First-principles data

Compound; Symmetry; Case; Theory; Thermoelectric power for 10²¹ electrons/cm³ at 600 K assuming a relaxation time inversely proportional to the density of states [μV K⁻¹]; Seebeck coefficient at 600 K and a hole concentration of 10²¹ cm⁻³ with a scattering rate proportional to the density of states [μV K⁻¹]
Fe3Se2S4; P21/c; temperature: 600, doping: 21; scattering in proportion to the density of states in r²SCAN with spin-orbit coupling; -130; 59
Li2MgH4; P4122; -; Boltzmann transport with scattering in proportion to the density of states (r²SCAN's bands fitted to HSE06's, with spin-orbit coupling); -51; 24